[r²SCAN] Pd₂InGa (P2₁, monoclinic): average net Bader charge per Pd atom = -0.55 e, average net Bader charge per In atom = 0.63 e, average net Bader charge per Ga atom = 0.47 e
[r²SCAN] CsH₂PO₄ (P2₁, monoclinic): average net Bader charge per Cs atom = 0.92 e, average net Bader charge per H atom = 0.67 e, average net Bader charge per P atom = 3.87 e, average net Bader charge per O atom = -1.53 e
[r²SCAN] Y3FeC4 (Immm): average net Bader charge per Y atom = 1.69 e, average net Bader charge per Fe atom = 0.25 e, average net Bader charge per C atom = -1.33 e
[r²SCAN+rVV10] Tl₂Ca₂US₆ (C2/m, monoclinic): average net Bader charge per Tl atom = 0.64 e, average net Bader charge per Ca atom = 1.51 e, average net Bader charge per U atom = 2.18 e, average net Bader charge per S atom = -1.08 e
[r²SCAN] Mg2Cu2Al3 (C2/m): average net Bader charge per Mg atom = 1.56 e, average net Bader charge per Cu atom = -2.52 e, average net Bader charge per Al atom = 0.64 e
[r²SCAN] NaBaScSi₂O₇ (P2₁/m, monoclinic): average net Bader charge per Na atom = 0.90 e, average net Bader charge per Ba atom = 1.63 e, average net Bader charge per Sc atom = 2.17 e, average net Bader charge per Si atom = 3.31 e, average net Bader charge per O atom = -1.62 e
[r²SCAN] RuO₃ (P6₃22, hexagonal): average net Bader charge per Ru atom = 2.26 e, average net Bader charge per O atom = -0.75 e
[r²SCAN] Sr₃Pt₄Zn₇ (C2/m, monoclinic): average net Bader charge per Sr atom = 1.38 e, average net Bader charge per Pt atom = -1.34 e, average net Bader charge per Zn atom = 0.17 e